formula, symmetry, system, method, remark, result, experiment
NbCaO₃, No. 161, -, r2SCAN, -, lattice constant a 5.601 Å; lattice constant c 13.70 Å; density 4.845 g/cm³; mean distance to the nearest neighbour 2.092 Å; shortest distance between two atoms 2.022 Å, -
Al2SiO5, Pnnm, +5.4% shear strain between [100] and [001], PBEsol, -, computed smallest direct gap 4.841 eV, "unstrained Al2SiO5 (andalusite, Pnnm): band gap 9.2 eV (300 K, normal-incidence specular reflectance)"
GaCo₅Y₅, No. 63, -, r2SCAN, -, mean Bader charge (Y) 1.47 e; mean Bader charge (Co) -1.31 e; mean Bader charge (Ga) -0.77 e, -
In₂Ge₂S₃, No. 17, -, r2SCAN+rVV10, -, density 4.48 g/cm³; energy above competing phases 197 meV/atom; cohesive energy 3.59 eV/atom, -
GaPt₄La₂P₃, No. 115, -, r2SCAN, -, interband ε2 (0.5 eV) 58; interband ε2 (0.75 eV) 29; interband ε2 (1 eV) 19; interband ε2 (1.25 eV) 12; interband ε2 (1.5 eV) 11; interband ε2 (2 eV) 16, -
BaAl4O7, Pnma, "Mg on Al's site, site 8d at 0.16 0.0 0.8", HSE06, further charges may be stable, transition level above valence band (+1/0) 0.82 eV; transition level below conduction band (+1/0) 5.22 eV; transition level above valence band (0/-1) 1.05 eV; transition level below conduction band (0/-1) 4.98 eV, -
InRhNiZr, No. 216, -, r2SCAN, -, formation energy -0.60 eV/atom, -
Ta6Nb, R-3, -, r2SCAN+rVV10, -, shear modulus 64 GPa; Young's modulus 174 GPa, -